## 4H-silicon carbide, boron on the carbon site neighboring interstitial carbon (B_C–Cᵢ)
HSE06 results
binding energy for Fermi energy at the conduction band edge (positive = bound): -0.17 eV
binding energy for neutral pair from neutral constituents (positive = bound): 2.47 eV

## Si2N2O (Cmc21), O on N's site next to O on N's site
HSE06 results
binding energy for O_N• + O_N• → (O_N–O_N)•• (positive = bound): -0.86 eV
binding energy for O_N′ + O_N′ → (O_N–O_N)′′ (positive = bound): 0.61 eV

## zircon-type hafnium silicate, fluorine on the oxygen site neighboring titanium on the hafnium site (FO–TiHf)
HSE06 results
remark: the host may rearrange around F_O(-1)
binding energy for F_O′ + Ti_Hf′′ → (F_O–Ti_Hf)′′′ (positive = bound): -0.93 eV

## monoclinic zirconia (P2₁/c), scandium on the zirconium site neighboring a fluorine interstitial (Sc_Zr–Fᵢ)
HSE06 results
remark: Sc_Zr–F_i(0) can rearrange into a lower defect; the host may rearrange around Sc_Zr–F_i(0); Sc_Zr–F_i can rearrange into a lower defect; the host may rearrange around Sc_Zr(+1); F_i(+1) can rearrange into a lower defect; F_i can rearrange into a lower defect
binding energy for Fermi level at the host's own trapped hole's level (positive = bound): 0.47 eV